r2SCAN shifted to the HSE06 gap run on Zr2CuNaSe5 (Cmcm, #63) finished: zero-frequency electronic refractive index = 2.98, optical permittivity ε_opt = 8.85, refractive index at a wavelength of 589 nm = 3.58, long-wavelength Δn = 0.509, Δn(589 nm) = 1.166, direct absorption onset at α = 1 μm⁻¹ = 1.45 eV
r2SCAN meta-GGA run on Os7Cr2C (P-6m2, #187) finished: maximum local moment m_max = 1.01 Bohr magnetons, Js = 0.00 T, magnitude of the spin polarisation P at the Fermi energy = 0.00 %, energy gain of the FM state over the most stable alternative spin configuration = -22 meV per magnetic atom
r2SCAN meta-GGA run on CdAg2Na2Cl6 (C2/m, #12) finished: energy separation between the two highest valence bands = 0.02 eV
r2SCAN meta-GGA run on Ga4Au4Rb (I4/m, #87) finished: E_form = -0.34 eV per atom
r2SCAN meta-GGA run on Ta3C (Cmcm) finished: computed E_gap = 0.00 eV
r2SCAN with HSE06 band edges run on Zn4CdSe5 (R3m, #160), nitrogen-on-selenium substitution (N_{Se}), under growth conditions most conducive to the defect, on the 3a site at (0, 0, 0.64) (remark: further charges may be stable) finished: defect formation energy of the +1 charge state for EF at the valence band edge = 3.06 eV, defect formation energy of the 0 charge state for EF at the valence band edge = 2.48 eV, defect formation energy of the -1 charge state for EF at the valence band edge = 2.97 eV
r2SCAN meta-GGA run on wurtzite ZnTe (P6_3mc, #186), hafnium-on-zinc substitution (Hf_{Zn}), on 1 of 18 sublattice sites finished: total spin magnetic moment of the cell = 2 Bohr magnetons, largest local spin magnetic moment μ_spin = 1.016 Bohr magnetons
r2SCAN shifted to the HSE06 gap+SOC run on ScBiGeO5 (C2/c, #15) finished: zero-frequency electronic refractive index = 2.14, optical permittivity ε_opt = 4.59, refractive index at a wavelength of 589 nm = 2.22, long-wavelength Δn = 0.046, Δn(589 nm) = 0.044, Abbe number (νd) = 19
HSE06+BSE run on Nb2SrCa3O9 (P-3m1, #164) finished: Eb^exc of the direct-exciton ground state = 0.877 eV, real part of the complex refractive index at 589 nm with excitonic effects = 2.031
HSE06 hybrid DFT run on Be3ZnTe4 (I-42m, #121) finished: computed E_gap = 2.75 eV
r2SCAN meta-GGA run on B7N4P3 (I-4m2, #119), uniaxial [100] strain of +3%, laterally clamped finished: electron band mass = 0.36 m₀
DFT (PBEsol) run on Ga3Hf5 (I4/mcm, #140) finished: ρ = 12.07 g/cc, formation energy ΔEcp relative to the most competing phases = 59 meV per atom, electronic density of states at the Fermi level N(EF) = 0.99 per eV per atom
r2SCAN meta-GGA run on BaLaIn6 (Pmm2) finished: plasma energy ħω_p = 3.50 eV, rms Fermi velocity ⟨v_F²⟩^(1/2) = 5.81 ×10⁵ m/s, λ × ρ0 = 25.7 ×10⁻¹⁶ Ω m², lowest plasma frequency ωp = 2.41 eV, maximum plasma frequency = 3.95 eV, electrical resistivity times electron mean free path (ρ·λ) for transport along the best axis = 20.7 ×10⁻¹⁶ Ω m²
r2SCAN+rVV10 run on C12H14Cl2N2Sn (P2_1/c, #14) finished: single-crystal elastic constant C11 = 26.3 GPa, single-crystal elastic constant C12 = 29.4 GPa, single-crystal elastic constant C13 = 10.3 GPa, single-crystal elastic constant C22 = 74.2 GPa, single-crystal elastic constant C23 = 7.7 GPa, single-crystal elastic constant C33 = 14.7 GPa
r2SCAN with HSE06 band edges run on Pt3CaO6 (Cmmm, #65), platinum-site vacancy (V_{Pt}), Wyckoff position 2b at (0.5, 0, 0), most favourable chemical potential limit for the defect (remark: further charges may be stable) finished: defect formation energy of the -2 charge state for EF at the valence band edge = 2.96 eV
rMS-RPBEl run on InFe4Ta (F-43m, #216), neutral interstitial nitrogen atom (N_{i}), 24-atom cell, μi = μi(pure element) (remark: doubtful: it includes the strain energy of another functional's geometry) finished: formation energy = 1.71 eV
r2SCAN meta-GGA run on Rh4ScCa2As3 (P-4m2, #115), (100) surface, CaRh2As2 termination above CaScRh2As finished: WF = 3.72 eV
r2SCAN+U run on TlFeMo2O8 (P-3m1) finished: in-plane (ab) hole effective mass = 7.5 m₀, mh* (∥ c) = 1.9 m₀
r2SCAN+rVV10 run on Bi4Rh2Mg (R-3m, #166) finished: absorption cross section per unit volume of a small sphere in water from 400 to 700 nm = 16 μm²/μm³, absorption cross section per unit volume of a small sphere in water from 700 to 1350 nm = 4.1 μm²/μm³
r2SCAN meta-GGA run on Hf4Ru7Si6 (Im-3m) finished: Hf 5d electron count per atom (filled states) = 2.9, DOS-weighted average of E − EF over occupied Hf 5d states = -3.08 eV, Ru 4d electron count per atom (filled states) = 7.4, DOS-weighted average of E − EF over occupied Ru 4d states = -2.75 eV, Si 3p electron count per atom (filled states) = 2.9, DOS-weighted average of E − EF over occupied Si 3p states = -3.64 eV
r2SCAN shifted to the HSE06 gap run on PdHgCs2F6 (I4/mmm, #139) finished: n⊥c (λ = 589 nm) = 1.72, refractive index at 589 nm for light polarized along c = 1.84
MACE-MPA-0 (machine-learned potential) run on BaAuZn2Ga (I4mm), Ca substituting for Ba, 1 in 5 finished: substitution energy E_sub = 0.11 eV
r2SCAN+rVV10 run on Pd3Tl4Cl10 (I-42d, #122) finished: E_above_hull = 1 meV per atom, crystal binding energy relative to isolated atoms = 3.09 eV per atom, ρ = 5.72 g/cc, ΔEf with SOC = -0.934 eV per atom
r2SCAN+U run on NiAgP4O12 (C2/c, #15) finished: E_above_hull = 3 meV per atom, ρ = 3.58 g/cc